DFT results

RhAu7 in Fm-3m | r²SCAN | abs. cross section per particle volume (small sphere in water, 400–700 nm) 20 μm²/μm³ | abs. cross section per particle volume (small sphere in water, 700–1350 nm) 2.8 μm²/μm³
junction between GaAs0.125P0.5625Sb0.3125 and Ge, coherently strained to (110)-oriented Ge | HSE06 + spin-orbit coupling (remark: this method failed a lab check: barrier for electrons) | conduction band lineup (Ge measured from GaAs0.125P0.5625Sb0.3125) -0.326 eV
Mg2RhIn in P6_3/mmc, #194 | r²SCAN | ρλ product along the least favorable axis 12.8 ×10⁻¹⁶ Ω m²
Ir3Zn2 in R-3m, #166 | r²SCAN | C11 457 GPa | C12 156 GPa | C13 156 GPa | C33 453 GPa | C44 71.7 GPa | C14 -23.9 GPa
Cs2NaCoF6 in C2/m | r2SCAN+U | average self-force constant of Cs 40 N/m | average self-force constant of Na 63 N/m | average self-force constant of Co 355 N/m | average self-force constant of F 86 N/m
LaCuGa3 in I4mm, #107 | r²SCAN | resistivity temperature coefficient α at 300 K 0.35 % per K | 77 K resistivity 3.6 μΩ cm | resistivity of a 8 nm nanowire along the most favorable of the three axes at 300 K 40 μΩ cm | 300 K current-weighted mean free path of conduction electrons 9.7 nm | Drude relaxation time at 300 K 11 fs | electronic thermal conductivity κe at 300 K estimated using the Wiedemann-Franz law 37 W m-1 K-1
Y6PSe3S2 in C2/m, #12 | r²SCAN | Vzz at the P nucleus -0.05 ×10²¹ V/m² | EFG asymmetry (P) 0.87 | Vzz at the S nucleus 0.09 ×10²¹ V/m² | EFG asymmetry (S) 0.56 | absolute value of eQV_zz/h at the sulfur nucleus 0.158 MHz | highest NQR transition frequency for S 0.083 MHz
Zr2Se2S in Immm, #71 | r²SCAN | abs. cross section per particle volume (small sphere in water, 400–700 nm) 14 μm²/μm³ | abs. cross section per particle volume (small sphere in water, 700–1350 nm) 18 μm²/μm³
LuIn2 in P6/mmm, #191 | SCAN+rVV10 | mean atomic volume 23.4 A^3/atom
Pd2AgGa2 in P4/mbm | r²SCAN | per-atom electron population of the occupied Ga(4p) states 2.3 | DOS-weighted average of E − EF over occupied Ga 4p states -3.84 eV
erbium disilicide (ErSi2) in Cmcm, #63 | r²SCAN | C11 152 GPa | C12 72.6 GPa | C13 54.9 GPa | C22 107 GPa | C23 57.2 GPa | C33 207 GPa
CaMgMnF6 in P-31c, #163 | r2SCAN+U | me* (∥ ab) 0.57 m_0 | electron effective mass me* along the c direction 0.60 m_0
Zr3Te2 in I4/mmm, #139 | r2SCAN+rVV10 | E_f -0.85 eV per atom
YCuSi2 in Cmcm | r²SCAN | E_f -0.62 eV per atom
(001)-oriented LiIn4P3Te2 surface in I-4m2, #119 | r2SCAN+rVV10 | surface ionisation energy 4.10 eV
L12 Fe3Ga | r2SCAN+rVV10 | net spin moment 1.81 μ_B/atom
SrGeP2 in I-42d, #122 | r²SCAN | me* 0.44 m_0
HfTi3N2 in P-3m1, #164 | r²SCAN | N(EF) with SOC 0.90 per eV per atom | E_coh with spin-orbit coupling 6.32 eV per atom
(001)-oriented Gd3Ir surface in Pnma, #62, Ir-terminated, with Gd beneath | r²SCAN | mean tensile surface stress (τ11 + τ22)/2 -0.5 N/m
RhCu5 in Cmmm, +1.8% shear strain between [100] and [001] | LDA | mean density of states in a window of roughly ±0.2 eV centred on EF 0.472 states/eV per atom
Y5Rh4Pt in P4/mmm, #123 | r²SCAN | N(EF) with SOC 0.49 per eV per atom | E_coh with spin-orbit coupling 5.60 eV per atom
ZrAuAl in P-62m, #189 | r²SCAN | optical dielectric constant (real part, 633 nm) 6.3 | imaginary part of the relative permittivity at 633 nm 23
(0001)-oriented ScNiB3 surface in R-3m, #166 | RPBE | RPBE ΔE_ads(*H) 0.10 eV | RPBE adsorption energy of OH 0.51 eV | relative adsorption energy Ead(H) − Ead(OH) at the RPBE level -0.41 eV
BaMgNF in P4/nmm, #129 | PBEsol | incompressibility 66 GPa